With DFT-r2SCAN, we obtain for Cd<sub>2</sub>O<sub>7</sub>V<sub>2</sub> (C2/m) (remark: doubtful: two programs disagree under PBEsol) a mean linear thermal expansion coefficient at 300 K of 3.601 10⁻⁶/K.
Calculations on SrTe<sub>2</sub> (I4/mcm) with DFT-PBEsol (remark: doubtful: differences from other cells or methods may come from unequal k-meshes, smearings or other settings) yield a mean linear thermal expansion coefficient at 300 K of 18.09 10⁻⁶/K, a thermal expansion coefficient across the c axis at 300 K of 9.148 10⁻⁶/K, a thermal expansion coefficient along the c axis at 300 K of 35.96 10⁻⁶/K and a mean Grüneisen parameter at 300 K of 1.618.
With DFT-r2SCAN, we obtain for InS (Pnnm) (remark: doubtful: two programs disagree under PBEsol) a mean linear thermal expansion coefficient at 300 K of 7.067 10⁻⁶/K.